With r2SCAN+rVV10, we obtain for orthorhombic Ba$_{2}$PdS$_{3}$ (space group Immm) an absorption of a small sphere in water (400 to 700 nm) of 6.5 μm²/μm³ and an absorption of a small sphere in water (700 to 1350 nm) of 6.1 μm²/μm³.

With r2SCAN, we obtain for rhombohedral Sc$_{2}$Hf$_{3}$Zn$_{2}$ (space group R3m) an absorption of a small sphere in water (400 to 700 nm) of 13 μm²/μm³ and an absorption of a small sphere in water (700 to 1350 nm) of 4.7 μm²/μm³.